Computed values

When Ga₂AlBN₄ in P-42m, #111 is calculated with LDA, the lowest q = 0 optical phonon frequency ν_opt (minus sign if imaginary) is 202.6 cm-1. We ran MACE-MPA-0 (machine-learned potential) on SrIr₂O₆ in P-31m, #162 and found that its lowest q = 0 optical phonon frequency ν_opt (minus sign if imaginary) is 94.70 cm-1. We ran r²SCAN+D3(BJ) on VWSe₃Te in P3m1, #156 (on the lattice of NbWSe3Te) and found that its lowest q = 0 optical phonon frequency ν_opt (minus sign if imaginary) is 20.19 cm-1. When InGaV₂O₈ in C2/m, #12 is calculated with r²SCAN, the lowest q = 0 optical phonon frequency ν_opt (minus sign if imaginary) is 128.6 cm-1. When ordered Mg₀.₅Cd₀.₅S in P3m1, #156 (-1% uniaxial strain along [1-100]) is calculated with PBEsol, the lowest q = 0 optical phonon frequency ν_opt (minus sign if imaginary) is 59.45 cm-1. When MgZn₂Ge₃ in Cmmm, #65 is calculated with r²SCAN, the lowest q = 0 optical phonon frequency ν_opt (minus sign if imaginary) is 13.54 cm-1. When Sc₅Co₄Ge in P4/mmm, #123 is calculated with PBEsol, the lowest q = 0 optical phonon frequency ν_opt (minus sign if imaginary) is 62.26 cm-1. We ran PET-OMat-S+D3(BJ) (machine-learned potential) on 4H-SnS2 in P63mc (+2.25% shear strain between [1-100] and [11-20]) and found that its lowest q = 0 optical phonon frequency ν_opt (minus sign if imaginary) is 26.65 cm-1.